DFT results

| crystal | symmetry | system | method | remark | result |
|---|---|---|---|---|---|
| MnCrO$_{2}$ | C2/c | transition: Curie | PBE force theorem | - | paramagnetic Curie temperature θ$_{p}$ (force theorem) -1229 K; magnon bandwidth from the magnetic force theorem 147 meV; spin-wave stiffness D from the magnetic force theorem 1171 meV Å² |
| ZrPd2Zn | Fm-3m | compare: structure | PBEsol against the same structure | - | ΔE (PBEsol) with respect to the trial's reported lower-lying structure 44 meV per atom |
| NaLi$_{2}$Sb | Fm$\bar{3}$m | - | GGA-PBEsol | without LO-TO splitting | ω$_{max}$(Γ) 302 cm^-1 |
| LiMgHgCd | F$\bar{4}$3m | - | r²SCAN | - | cell volume per atom 19 A^3/atom |